Simulation summary

compound & space group & method & result \\
\hline
anti-Th3P4-type Gd$_{4}$Sb$_{3}$ & - & r²SCAN+rVV10 & cell volume V 795.5 Å³; number of formula units Z 4 \\
NNb & I4$_{1}$md & MACE-MPA-0+D3(BJ) (machine-learned potential) & cell volume V (8 atoms) 86.30 Å³ \\
Br$_{8}$Li$_{2}$PuSr & P$\bar{1}$ & r²SCAN+U & cell volume V 403.8 Å³; number of formula units Z 1 \\
LaCuAs2 & P4/nmm & r2SCAN & cell volume V 167.0 Å³; number of atoms in the cell 8 \\
Ca$_{3}$O$_{8}$Sn$_{2}$Sr & Pm & PBEsol+D3(BJ) & cell volume V 183.0 Å³; number of formula units Z 1 \\
AgAuZr & Imm2 & r2SCAN & cell volume V 112.1 Å³; number of atoms in the cell 6; volume per atom 18.68 Å³ \\
A15 V3Ge & Pm-3n & LDA & cell volume V 101.5 Å³; number of atoms in the cell 8 \\
ScNb3H8 & Pm-3m & r2SCAN & cell volume V 96.60 Å³; number of atoms in the cell 12 \\
Ge$_{2}$NiSc$_{3}$ & Pnma & r2SCAN & cell volume V 445.4 Å³; number of formula units Z 4; volume per atom 18.56 Å³ \\
AlB2N2Sb & Imm2 & r2SCAN & cell volume V 189.9 Å³; number of atoms in the cell 12; volume per atom 15.83 Å³ \\
Co$_{3}$FeNi$_{3}$Pd & P4mm & PBE & cell volume V (8 atoms) 93.22 Å³ \\
Ir$_{2}$La$_{2}$Pd & C2/m & HSE06 & cell volume V (10 atoms) 217.7 Å³ \\
CGe$_{3}$Si$_{6}$Sn$_{2}$ & P1 & PBEsol & cell volume V (Z = 1) 246.2 Å³ \\
wurtzite BeS & P6$_{3}$mc & MACE-MPA-0 (machine-learned potential) & cell volume V (4 atoms) 58.72 Å³; volume per atom 14.68 Å³ \\
Cl$_{6}$K$_{2}$Te & P2$_{1}$/c & MACE-MPA-0 (machine-learned potential) & cell volume V (Z = 2) 593.4 Å³ \\
CoMn & Pm$\bar{3}$m & MEAM (force field) & cell volume V 22.77 Å³; number of atoms in the cell 2 \\
CrO$_{6}$PdSr$_{3}$ & C2/c & PBE+U & cell volume V (44 atoms) 627.9 Å³ \\
TaW2Ti & C2/m & HISS & cell volume V 130.8 Å³; number of atoms in the cell 8; volume per atom 16.35 Å³ \\
AlB$_{4}$BiGa$_{2}$O$_{12}$ & C2 & r2SCAN & cell volume V 382.8 Å³; number of atoms in the cell 40 \\
WPt3 & P63/mmc & PBEsol & cell volume V 120.6 Å³; number of atoms in the cell 8; volume per atom 15.07 Å³ \\
AlHfInTi & P4mm & r2SCAN & cell volume V 74.98 Å³; number of formula units Z 1 \\
Au$_{4}$Pt & I4/m & HSE06 & cell volume V (10 atoms) 170.1 Å³ \\
Cu$_{2}$Ta$_{3}$ & P$\bar{3}$m1 & MACE-MPA-0 (machine-learned potential) & cell volume V 82.72 Å³; number of atoms in the cell 5; volume per atom 16.54 Å³ \\
In$_{4}$PdSr & Cmcm & PET-OMat-S (machine-learned potential) & cell volume V (24 atoms) 611.3 Å³; volume per atom 25.47 Å³ \\
ScGa3Al2N6 & Cm & PBE & cell volume V 284.2 Å³; number of formula units Z 2 \\
B$_{16}$Co$_{7}$Sc$_{11}$Ti & P6/mmm & r2SCAN & cell volume V (Z = 1) 400.8 Å³ \\
Al$_{2}$LaO$_{6}$Y & P4/mmm & SevenNet-0 (machine-learned potential) & cell volume V 106.8 Å³; number of atoms in the cell 10 \\
anti-CdI2-type Ag$_{2}$O & - & PET-OMAD-S (machine-learned potential) & cell volume V 41.02 Å³; number of formula units Z 1 \\
Cl$_{2}$I$_{3}$Na$_{2}$Rb$_{3}$ & I4/mmm & r²SCAN+rVV10 & cell volume V 796.6 Å³; number of atoms in the cell 20; volume per atom 39.83 Å³ \\
AgCuAlInTe4 & I-4 & MACE-MPA-0 (machine-learned potential) & cell volume V (Z = 2) 503.1 Å³; volume per atom 31.44 Å³ \\
Cu$_{2}$MgSi & Fm$\bar{3}$m & r2SCAN & cell volume V 210.6 Å³; number of formula units Z 4; volume per atom 13.16 Å³ \\
SrH2GeO2BrCl & Cm & r2SCAN & cell volume V 272.7 Å³; number of atoms in the cell 16 \\